Calculations on tetragonal iron tin antimonide FeSn2Sb in #142 (double counting: fixed, bands: r2scan, kelvin: 600) with r2SCAN+DMFT at 600 K with a fixed double counting yield a magnetic-ion character at the poorer band edge in DMFT, set to 0 if gapless or if a wide band determines the gap of 0.00 %.

With PBEsol+DMFT at 600 K with a fixed double counting, we obtain for tetragonal technetium iron phosphide TcFe2P in #82 (double counting: fixed, bands: pbesol, kelvin: 600) a magnetic-ion character at the poorer band edge in DMFT, set to 0 if gapless or if a wide band determines the gap of 0.00 %.

With r2SCAN+DMFT at 600 K with a fixed double counting, we obtain for orthorhombic Fe2Co3Al intermetallic in #65 a magnetic-ion character at the poorer band edge in DMFT, set to 0 if gapless or if a wide band determines the gap of 0.00 %.

Calculations on Nb5S2 in I4/mmm with r2SCAN+DMFT at 600 K with a fixed double counting yield a magnetic-ion character at the poorer band edge in DMFT, set to 0 if gapless or if a wide band determines the gap of 0.00 %.

With r2SCAN+DMFT at 600 K with a fixed double counting, we obtain for cubic TiPd4Cu3 intermetallic in #229 (double counting: fixed, bands: r2scan, kelvin: 600) a magnetic-ion character at the poorer band edge in DMFT, set to 0 if gapless or if a wide band determines the gap of 0.00 %.

Calculations on orthorhombic ScCoSn intermetallic in #62 with PBEsol+DMFT at 600 K with a fixed double counting yield a magnetic-ion character at the poorer band edge in DMFT, set to 0 if gapless or if a wide band determines the gap of 0.00 %.

With PBEsol+DMFT at 600 K with U = 10 eV, we obtain for CdI2-type CoO2 (u: 10.0, double counting: following, kelvin: 600) a magnetic-ion character at the poorer band edge in DMFT, set to 0 if gapless or if a wide band determines the gap of 0.00 %.

With PBEsol+DMFT at 600 K with a fixed double counting, we obtain for θ-Ni2Si a magnetic-ion character at the poorer band edge in DMFT, set to 0 if gapless or if a wide band determines the gap of 0.00 %.